Computed values

When orthorhombic CSi3 [Fmm2] is calculated with PET-OMAD-S (machine-learned potential), the cell volume V is 245.2 Å³ and the number of formula units Z is 4.
We ran PET-OMat-S (machine-learned potential) on Ba4PdCuZn2 [P-6m2] and found that its cell volume V is 310.6 Å³ and its number of atoms in the cell is 8.
We ran r2SCAN meta-GGA on Cd2TaAlB8 [P6/mmm] (remark: doubtful) and found that its cell volume V (Z = 1) is 121.6 Å³.
When orthorhombic TaNbSe3 [Ama2] is calculated with r2SCAN+rVV10, the cell volume V is 429.6 Å³, the number of formula units Z is 4 and the volume per atom is 21.48 Å³.
We ran DFT (PBEsol) on orthorhombic zinc indium selenide [Ama2] and found that its cell volume V (Z = 4) is 743.6 Å³ and its volume per atom is 26.56 Å³.
When hexagonal ZrNiAl [P-62m] is calculated with r2SCAN meta-GGA, the cell volume V (9 atoms) is 142.6 Å³.
We ran BLYP on cubic barium titanium sulfide [Pm-3m] and found that its cell volume V (5 atoms) is 120.1 Å³.
When rhombohedral NiAlAsSe [R3m] is calculated with r2SCAN meta-GGA, the cell volume V (hexagonal axes, 12 atoms) is 246.2 Å³.
We ran MACE-MPA-0 (machine-learned potential) on orthorhombic Au7Pd2In2 [Immm] and found that its cell volume V (22 atoms) is 417.5 Å³.
We ran optB88-vdW on Pb2MgSSe2 [Imm2] and found that its cell volume V is 316.0 Å³, its number of formula units Z is 2 and its volume per atom is 26.34 Å³.
We ran optB88-vdW on cubic titanium monosilicide [Fm-3m] and found that its cell volume V (8 atoms) is 132.7 Å³ and its volume per atom is 16.58 Å³.
We ran r2SCAN meta-GGA on trigonal CoPbO6At [P312] and found that its cell volume V (Z = 1) is 125.7 Å³.
We ran DFT (PBEsol) on tetragonal MgHg2Zn2Se5 [I-4m2] and found that its cell volume V is 511.0 Å³ and its number of formula units Z is 2.
We ran r2SCAN+rVV10 on rhombohedral Sn4As3 [R-3m] and found that its cell volume V (hexagonal axes, Z = 3) is 523.5 Å³.
When Sc5Zr3N8 [R-3m] is calculated with r2SCAN+rVV10, the cell volume V (hexagonal axes, 48 atoms) is 554.4 Å³ and the volume per atom is 11.55 Å³.
When tetragonal zirconium dioxide [P4_2/nmc] is calculated with SevenNet-l3i5 (machine-learned potential), the cell volume V (6 atoms) is 70.47 Å³ and the volume per atom is 11.75 Å³.
We ran r2SCAN meta-GGA on tetragonal Nd2AlO3N [I4mm] and found that its cell volume V (Z = 2) is 172.8 Å³.
When antifluorite magnesium silicide is calculated with DFT-LDA, the cell volume V (Z = 4) is 244.8 Å³ and the volume per atom is 20.40 Å³.
We ran DFT (PBE) on monoclinic CaNiCl5 [C2/c] and found that its cell volume V is 622.3 Å³ and its number of atoms in the cell is 28.
We ran SevenNet-0 (machine-learned potential) on kesterite-type Cu2HgSnS4 and found that its cell volume V (16 atoms) is 351.5 Å³.
When tetragonal Mn4Al4SiGe3 [I4mm] is calculated with HSE06 hybrid DFT (remark: doubtful), the cell volume V is 388.3 Å³ and the number of formula units Z is 2.
We ran DFT-LDA on rhombohedral Al3BP4 [R3m] and found that its cell volume V (hexagonal axes, 24 atoms) is 431.2 Å³ and its volume per atom is 17.97 Å³.
When tetragonal TiNiSb [P4/nmm] is calculated with LAK, the cell volume V is 103.3 Å³ and the number of formula units Z is 2.
When MnFe [P4/mmm] is calculated with PET-OMAD-S (machine-learned potential), the cell volume V (Z = 1) is 20.16 Å³.